Within r²SCAN with HSE06 band edges, the Mg_{Ga} defect in beta-gallium oxide (space group C2/m) (Wyck. 4i, x/a = 0.34, y/b = 0, z/c = 0.19) (remark: further charges may be stable) is found to have a (0/-) defect level above the top of the valence band of 1.28 eV and a (0/-) defect level below the bottom of the conduction band of 2.90 eV. Experimentally, Ga2O3 (β, C2/m) has a defect level above the valence band of 1.05 eV (for Mg, acceptor, peak specific to Mg doping, approximate, PICTS) and a defect level above the valence band of 1.1 eV (single crystal, for Mg, acceptor (0/-), level assumed equal to activation energy, resistivity activation energy).